Computed values

With r²SCAN+rVV10, we obtain for La4Mg3Ni2 (P2/m) a magnetic moment of 0.00 μB/formula unit.
Calculations on SrFeO2Cl (C2/m, No. 12) with PBEsol (remark: not the ground state) yield a total magnetic moment of 3.89 μB/formula unit.
With PBE, we obtain for CsTaTe3 (Pna21) a net magnetic moment of 0.00 μB/formula unit.
Calculations on InAsTe (Pnma, No. 62) with rev-vdW-DF2 yield a total magnetic moment per formula unit of 0.00 μB.
Calculations on CdCoO3 (P-1) with r²SCAN+U yield a net magnetic moment of 0.00 μB/formula unit.
Calculations on Pd5CuTe (P4/mmm) with r2SCAN yield a net moment per formula unit of 0.00 μB.
Calculations on CaMnF6 (calcium manganese fluoride) (R-3, No. 148) with WC yield a magnetic moment of 3.00 μB per formula unit.
Calculations on SrV2F8 (strontium vanadium fluoride) (C2/m, No. 12) with PBE+U (remark: another spin order may be lower) yield a magnetic moment of 4.00 μB per formula unit.
With r2SCAN, we obtain for Sc4ZrN2 (P63/mmc) a net magnetic moment per f.u. of 0.00 Bohr magnetons.
With HSE06, we obtain for FeAlO3 (iron aluminum oxide) (R-3, No. 148) a net magnetic moment of 0.00 μB per formula unit.
With r2SCAN, we obtain for NaTa2Se4 (Imm2) a net magnetic moment of 0.00 μB/formula unit.
With r²SCAN+rVV10, we obtain for LiHfS2 (R3m) a total spin moment of 0.00 μB/formula unit.
With LDA, we obtain for VCr4Ga2Ge2C3 (R3m, No. 160) a magnetic moment of 0.00 μB/formula unit.
With r2SCAN, we obtain for RbSbF6 (R-3, No. 148) a net magnetic moment of 0.00 μB/formula unit.
Calculations on NaBeN (sodium beryllium nitride) (P6_3/mmc, No. 194) with r2SCAN yield a total spin moment of 0.00 μB per formula unit.
Calculations on RhRu2O6 (rhodium ruthenium oxide) (Cmmm, No. 65) with r2SCAN yield a magnetic moment of 0.24 μB/formula unit.